DFT results

## VNiPd14 intermetallic in P4/mmm
r2SCAN meta-GGA results
mean Bader basin volume (V): 9.8 Å³
mean Bader basin volume (Ni): 11.1 Å³
mean Bader basin volume (Pd): 15.2 Å³

## La2HfSe5 in Pnma
r2SCAN meta-GGA results
remark: without LO-TO splitting
top optical phonon: 208 cm-1

## LaCrN3 (lanthanum chromium nitride) in C2/c
GW (G0W0 from r²SCAN) results
quasiparticle weight at conduction bottom: 0.72

## NiPd2Pt intermetallic in P4mm
r2SCAN meta-GGA results
mean Bader basin volume (Ni): 10.0 Å³
mean Bader basin volume (Pd): 14.9 Å³
mean Bader basin volume (Pt): 16.3 Å³

## Ta3RuPt2 intermetallic in Pmma
r2SCAN meta-GGA results
interband ε2 (3 eV): 18
interband ε2 (5 eV): 13

## Cs3Ho2Br9 in R-3c
r²SCAN+rVV10 results
remark: 4f levels left out
calculated least direct gap: 4.49 eV

## CaInSb (calcium indium antimonide) in Cmcm
HSE06 hybrid DFT results
calculated band gap with spin-orbit coupling: 0.00 eV

## La2CrO5 (lanthanum chromium oxide) in Pnma
r²SCAN+U results
mean Bader charge (La): 2.17 e
mean Bader charge (Cr): 2.00 e
mean Bader charge (O): -1.27 e